r2SCAN meta-GGA run on Ba7In4Ge9 [Fmm2, orthorhombic] finished: average partial charge on barium by Bader partitioning = 1.24 e, average partial charge on indium by Bader partitioning = -0.13 e, average partial charge on germanium by Bader partitioning = -0.91 e
optB88-vdW run on ordered CuI0.75Cl0.25 [P-43m, cubic], under biaxial strain of -1.5% in the (001) plane finished: effective mass of electrons = 0.17 m_0
r2SCAN meta-GGA run on MnNi15Sb4 [P4/mmm, tetragonal] finished: saturation magnetic polarisation Js = 0.32 T, spin polarization at EF = 14 %
r2SCAN meta-GGA run on Sc3CuAu2 [P4/mmm, tetragonal] finished: C_abs/V of a small sphere in water (400–700 nm) = 26 μm²/μm³, C_abs/V of a small sphere in water (700–1350 nm) = 8.9 μm²/μm³
r2SCAN+rVV10 run on Fm-3m NbC(100) on Pm-3m ScAl3(100) finished: work of separation = 1.95 J/m2, minimum distance across the interface d_min = 2.12 Å, work function of NbC minus that of ScAl3 = -0.0622 eV
MACE-MPA-0 (machine-learned potential) run on Ir5Co7 [P3m1] (remark: not the ground state) finished: C44 = 103.8 GPa, νH = 0.289, polycrystalline longitudinal sound velocity = 5.508 km/s, transverse elastic wave velocity in the polycrystal = 3.001 km/s, Debye characteristic temperature from elastic data = 427.2 K
r2SCAN meta-GGA run on Fe2Se3 [C2/m, monoclinic], for T = 300 K finished: lattice thermal conductivity along the a axis = 0.78 W/m·K, lattice thermal conductivity κl in the b direction = 1.2 W/m·K, lattice thermal conductivity along the c axis = 0.83 W/m·K
r2SCAN+U run on CuMnAsO6 [P-31c, trigonal] finished: C11 = 356 GPa, C12 = 139 GPa, C13 = 94.7 GPa, C33 = 252 GPa, C44 = 74.5 GPa, C15 = -22.4 GPa
HSE06 hybrid DFT run on Rb2ThCl2I4 [C2/m, monoclinic], neutral thorium vacancy (V_Th), calculated in a cell of 36 atoms finished: calculated largest gap near EF = 2.487 eV, calculated energy gap between occupied and unoccupied states = 2.487 eV
r2SCAN meta-GGA run on RuPd2Al3 [P4/mmm, tetragonal] finished: lightness in the CIE L*a*b* color space = 78, a* (CIELAB colour) = -2, b* value = 16, C* = 16
r2SCAN+rVV10 run on SiO2(110) [I-42d] covered by hexagonal NbSe2(0001) (remark: this method failed a lab check: work of separation) finished: work of separation = 0.537 J/m2
r2SCAN meta-GGA run on V4W3Cr2 [C2/m, monoclinic] finished: C11 = 411 GPa, C12 = 172 GPa, C13 = 176 GPa, C22 = 349 GPa, C23 = 233 GPa, C33 = 344 GPa